| crystal | symmetry | case | theory | result |
|---|---|---|---|---|
| Mg2Ga2Te2S3 | P-3m1 | at 300 K | r2SCAN+rVV10 | κL along a in a single 100 nm grain 3.9 W/m-K; phonon thermal conductivity in the b direction inside one 100 nm grain 3.9 W/m-K; κL ∥ c (within one 100 nm grain) 0.49 W/m-K |
| Mg₂MnNbO₆ | P1 | - | r2SCAN+U | splitting between the top valence band and the next same-spin band 1.03 eV |
| ordered Cs₀.₅Li₀.₅I | P4/nmm | -3% uniaxial strain along [001] | PET-OMat-S (machine-learned potential) | cell volume per atom 42.3 Å³ per atom |
| Li3Mn2(HP2O7)(P2O7) | P1 | - | r2SCAN+U | energy above the convex hull 36 meV/atom; mass density 2.87 g/cm³ |
| ordered CaIn₀.₅Ga₀.₅ | P4/mmm | - | r²SCAN | absorption cross section per unit volume of a small sphere in water from 400 to 700 nm 25 μm²/μm³; absorption cross section per unit volume of a small sphere in water from 700 to 1350 nm 5.4 μm²/μm³ |
| 4H SiC(112̄0)/AlGa₃N₄(010) [wurtzite (11-20)] | - | - | r2SCAN+rVV10 with HSE06 band edges | valence band offset of the film with respect to the substrate 1.13 eV; conduction band offset of the film with respect to the substrate 0.54 eV |
| Ba₂FePtO₆ | Fm3̄m | - | r2SCAN+U | principal EFG component Vzz at the Ba site 0.00 ×10²¹ V/m²; principal EFG component Vzz at the Fe site 0.00 ×10²¹ V/m²; principal EFG component Vzz at the Pt site 0.00 ×10²¹ V/m²; principal EFG component Vzz at the O site 13.4 ×10²¹ V/m²; O-site field-gradient asymmetry parameter 0.00; O quadrupolar coupling constant CQ (absolute value) 8.32 MHz |
| Ba₂LaCu₂NbO₈ | I4/mcm | - | r2SCAN+U | magnetization M 0.00 μ_B/atom |